Within r2SCAN+rVV10, Al<sub>5</sub>Se<sub>8</sub> in #216 is found to have a unit cell volume (Z = 4) of 1124 Å³.
Within HSE06, Ga<sub>4</sub>As<sub>2</sub>Se<sub>3</sub> in #44 is found to have a unit cell volume of 442.1 Å³, a number of atoms in the cell of 18 and a volume per atom of 24.56 Å³.